First-principles data

We ran PBEsol on Cs3KAg2Sb2 [Pm] (remark: doubtful) and found that its ε(0) is 12.4.

We ran r2SCAN on Al3K4Si3O12Cl [P-43n] and found that its ε(0) is 4.4.